We ran r2SCAN on CsRb3Mg2Sn2 [Pm] and found that its ΔE_f is -0.24 eV/atom. We ran r2SCAN on Y(CN2)F [P21/m] and found that its CBM effective mass is 1.20 m_e.